We ran r2SCAN on Cu2MnTiS4 (space group No. 121) and found that its total magnetic moment per formula unit is 0.00 μB.
We ran r2SCAN+rVV10 on La4O4Te3I4 (space group No. 3) and found that its total magnetic moment per formula unit is 0.00 μB.
When NdThP3Se (space group No. 11) is calculated with PBEsol (remark: 4f moments left out), the total magnetic moment per formula unit is 0.00 μB.
When PuRu2Si2 (space group Fmmm) is calculated with r2SCAN (remark: not the ground state), the total magnetic moment per formula unit is 0.00 μB.
We ran HSE06 on Mg2InPN4 (space group No. 31) and found that its total magnetic moment per formula unit is 0.00 μB.
We ran r2SCAN on Co2Ni2PtSi3 (space group Pm) (remark: another spin order may be lower) and found that its total magnetic moment per formula unit is 2.08 μB.
We ran SCAN on YbCrMnBi2 (space group No. 156) (remark: 4f moments left out; another spin order may be lower) and found that its total magnetic moment per formula unit is 0.52 μB.
When La5AgPb3 (space group No. 193) is calculated with r2SCAN, the total magnetic moment per formula unit is 1.99 μB.